Q: What does r2SCAN give for Co3PtNi3 (P6_3/m, #176)?
A: The net magnetic moment is 8.37 μB per formula unit.

Task: estimate the SCAN result for perovskite strontium cobaltate.
Answer: magnetic moment 2.76 μB/formula unit

Task: estimate the PBE+U result for Eu2AgGe3 (Fddd, #70) (remark: another spin order may be lower).
Answer: total magnetic moment per formula unit 14.24 μB

Task: estimate the r2SCAN result for dilithium cuprate (Immm, #71).
Answer: total magnetic moment 0.00 μB per formula unit

Task: estimate the r2SCAN result for WCo3 (Pm-3n) (remark: another spin order may be lower).
Answer: total magnetic moment 2.90 μB per formula unit

Task: estimate the r²SCAN+rVV10 result for LaRhI (P-3m1, #164).
Answer: net magnetic moment 0.00 μB/formula unit

Q: What does r2SCAN give for Fe5Co2Ni (R3m, #160) (remark: another spin order may be lower)?
A: The magnetic moment per formula unit is 18.54 μB.

Task: estimate the r²SCAN+U result for PbMg7Mo16O32 (I-42m, #121).
Answer: net magnetic moment 0.00 μB per formula unit